DFT results

hafnium zirconate (Pc, no. 7), Si–Si complex (Si$_{\mathrm{Hf}}$–Si$_{\mathrm{Hf}}$), ordered alloy structure
functional: HSE06
metastable transition level above valence band (0/-1): 5.21 eV
metastable transition level below conduction band (0/-1): 0.38 eV

wurtzite aluminium nitride, Ge–Be complex (Ge$_{\mathrm{Al}}$–Be$_{\mathrm{Al}}$)
functional: r2SCAN
metastable transition level above valence band (-1/-2): 4.13 eV

wurtzite gallium mononitride (P6$_3$mc, no. 186), vacancy–Li complex (Vac$_{\mathrm{N}}$–Li$_{\mathrm{Ga}}$)
functional: r2SCAN
metastable transition level above valence band (+1/0): 0.75 eV
metastable transition level above valence band (0/-1): 0.64 eV

monoclinic hafnium(IV) oxide (P2$_1$/c, no. 14), O–Sn complex (O$_{\mathrm{i}}$–Sn$_{\mathrm{Hf}}$)
functional: r2SCAN
metastable transition level above valence band (0/-1): 1.91 eV
metastable transition level above valence band (-1/-2): 1.33 eV
metastable transition level above valence band (-2/-3): 4.23 eV

anatase titanium(IV) oxide (I4$_1$/amd, no. 141), Nb–Mg complex (Nb$_{\mathrm{Ti}}$–Mg$_{\mathrm{Ti}}$)
functional: HSE06
metastable transition level above valence band (0/-1): 0.89 eV
metastable transition level below conduction band (0/-1): 2.76 eV

HfSiO4 (I41/amd), Hf vacancy
functional: r2SCAN
remark: v_Hf(-4) may not be converged
metastable transition level above valence band (-3/-4): 1.31 eV

monoclinic gallium sesquioxide, vacancy–Mg complex (Vac$_{\mathrm{O}}$–Mg$_{\mathrm{Ga}}$)
functional: r2SCAN
metastable transition level above valence band (+1/0): 2.45 eV
metastable transition level above valence band (0/-1): 1.70 eV